| compound | symmetry | functional | result |
|---|---|---|---|
| triclinic Ca₂CrN₃ | #2 | PBE | cell volume V 166.0 Å³; number of atoms in the cell 12 |
| rhombohedral Ge₂S₃ | #148 | rVV10 | conventional cell volume (hexagonal axes, Z = 6) 652.9 Å³ |
| tetragonal YRhGe₃ | #107 | r2SCAN | cell volume V 188.7 Å³; number of atoms in the cell 10 |
| trigonal InGa₂Sb₃ | #156 | r2SCAN | volume of the conventional unit cell 370.0 Å³; number of atoms in the cell 12; volume per atom 30.83 Å³ |
| NiB | Cmcm | revTPSS | unit cell volume 62.56 Å³; number of atoms in the cell 8 |
| Cs2TeSe2 | Imm2 | r2SCAN+rVV10 | volume of the unit cell 370.5 Å³; number of formula units Z 2 |
| tetragonal CuZn₂GaS₄ | #82 | r2SCAN+rVV10 | volume of the unit cell (Z = 2) 301.4 Å³ |
| monoclinic Pb₃H₂S₃Br₂ | #8 | r2SCAN+rVV10 | cell volume V (Z = 2) 517.8 Å³ |
| orthorhombic Ni₅Ge | #67 | r2SCAN | unit cell volume (Z = 4) 260.8 Å³ |
| Ni2SnSb | Pmmn | r2SCAN+rVV10 | conventional cell volume (Z = 2) 134.4 Å³; volume per atom 16.80 Å³ |
| cubic Sc₂OsCd | #221 | r2SCAN+rVV10 | volume of the conventional unit cell 298.1 Å³; number of formula units Z 4 |
| orthorhombic YCu₂ | #74 | SCAN | cell volume V (Z = 4) 209.2 Å³; volume per atom 17.43 Å³ |
| trigonal SbS | #164 | rev-vdW-DF2 | volume of the conventional unit cell 304.6 Å³; number of atoms in the cell 12; volume per atom 25.38 Å³ |
| monoclinic Cd₄SnSiO₈ | #10 | MACE-MPA-0 (machine-learned potential) | unit cell volume (14 atoms) 172.3 Å³ |
| Li3Tb2DyS6 | C2/m | r2SCAN | unit cell volume (Z = 2) 492.5 Å³ |
| orthorhombic Zn₆SeSTe₄ | #23 | PBEsol | unit cell volume 549.9 Å³; number of atoms in the cell 24 |
| B2 VRu | - | r2SCAN+rVV10 | unit cell volume 26.68 Å³; number of atoms in the cell 2; volume per atom 13.34 Å³ |
| monoclinic NbWTe₄ | #10 | BEEF-vdW | unit cell volume 166.3 Å³; number of formula units Z 1 |
| rhombohedral Ba₁₂MgAu₇ | #148 | r2SCAN | conventional cell volume (hexagonal axes) 2606 Å³; number of formula units Z 3 |
| cubic Be₄IrGa | #216 | MS2 | conventional cell volume (24 atoms) 229.2 Å³; volume per atom 9.552 Å³ |
| tetragonal VZnGa₂ | #119 | PET-OMAD-S (machine-learned potential) | cell volume V 112.3 Å³; number of formula units Z 2 |
| RuVO4 | Cmmm | r2SCAN | cell volume V (12 atoms) 121.6 Å³ |
| triclinic Sn₂Ge₂SeTe₃ | #2 | r2SCAN | unit cell volume (8 atoms) 227.9 Å³ |
| hexagonal ZrGaSi | #187 | OFR2 | cell volume V (Z = 1) 50.49 Å³; volume per atom 16.83 Å³ |